First-principles data

At the DFT (r2SCAN) level, Mg₂NBr in Pna2₁ shows a unit cell volume of 307.7 Å³ and a number of formula units Z of 4.

At the AM05 level, Ag₂TiCl₆ in R3̄ shows a unit cell volume (hexagonal axes) of 649.5 Å³ and a number of atoms in the cell of 27.

At the MACE-MPA-0 (machine-learned potential) level, Ti (titanium) in Im3̄m shows a unit cell volume of 33.98 Å³ and a number of atoms in the cell of 2.

According to DFT (r2SCAN), Gd₂OsO₇ in P2₁ has a unit cell volume (20 atoms) of 304.4 Å³ and a volume per atom of 15.22 Å³.

At the DFT-PBEsol level, PbSnS₂ in R3̄m shows a unit cell volume (hexagonal axes, Z = 3) of 295.0 Å³.

At the HSE06+D3 level, PtBr2 in R-3m shows a unit cell volume (hexagonal axes, 54 atoms) of 1403 Å³ and a volume per atom of 25.98 Å³.

At the DFT (r2SCAN) level, EuFe₂Ge₂ in I4/mmm shows a unit cell volume of 177.3 Å³ and a number of atoms in the cell of 10.

According to MACE-MPA-0 (machine-learned potential), UPdSb in P6₃/mmc has a unit cell volume (6 atoms) of 124.9 Å³.

According to BEEF-vdW, CaAu₂InS₄ in I4̄2m has a unit cell volume of 365.1 Å³ and a number of atoms in the cell of 16.

According to rVV10, InTaOBr₄ in C2 has a unit cell volume of 380.3 Å³ and a number of atoms in the cell of 14.

At the DFT (r2SCAN) level, Rb₂K₂SeS in Pmn2₁ shows a unit cell volume of 411.6 Å³, a number of formula units Z of 2 and a volume per atom of 34.30 Å³.

At the r2SCAN+rVV10 level, Ta₂WGe₆ in C222 shows a unit cell volume of 282.2 Å³, a number of atoms in the cell of 18 and a volume per atom of 15.68 Å³.

At the DFT (r2SCAN) level, YTiSbO₆ in P3̄1c shows a unit cell volume of 225.2 Å³ and a number of atoms in the cell of 18.

According to DFT-PBEsol, Hf2Ta2CN3 in Pmmm has a unit cell volume (Z = 1) of 88.64 Å³ and a volume per atom of 11.08 Å³.

According to RPBE, Ag₂TaNbO₆ in R3 has a unit cell volume (hexagonal axes) of 388.8 Å³ and a number of formula units Z of 3.

According to DFT-PBEsol, cubic antiperovskite Ca₃GeO has a unit cell volume of 102.3 Å³ and a number of atoms in the cell of 5.

According to DFT (LDA), Ge3Si3C2 in P3m1 has a unit cell volume of 118.7 Å³, a number of atoms in the cell of 8 and a volume per atom of 14.84 Å³.

At the OFR2 level, Sr₄SnTe₅ in R3̄m shows a unit cell volume (hexagonal axes, Z = 3) of 1062 Å³.

According to DFT-PBEsol, Sc₆Bi₂SbS₃ in C2/m has a unit cell volume of 501.1 Å³ and a number of atoms in the cell of 24.

According to hybrid DFT (HSE06), In₄Sb₃Bi in P4̄3m has a unit cell volume (8 atoms) of 287.3 Å³ and a volume per atom of 35.91 Å³.

At the PET-OMat-S (machine-learned potential) level, Sn₃GeSi₂N₈ in Pm shows a unit cell volume (14 atoms) of 191.5 Å³.

At the hybrid DFT (HSE06) level, ordered Sn₀.₇₅Si₀.₂₅O₂ in P4̄m2 shows a unit cell volume (12 atoms) of 300.6 Å³.

According to r2SCAN+SOC, Pd₂AgSn in Fm3̄m has a unit cell volume of 267.2 Å³ and a number of atoms in the cell of 16.

According to DFT-PBEsol, GaAlAs₂ in P2₁/m has a unit cell volume of 186.6 Å³ and a number of formula units Z of 2.